Calculated properties

RuNiGe2 (space group Pmn21) | PBEsol | conventional cell volume 111.3 Å³ | number of atoms in the cell 8
Mo2S3Se (space group P3m1) | r2SCAN+rVV10 | cell volume (6 atoms) 112.1 Å³ | volume per atom 18.68 Å³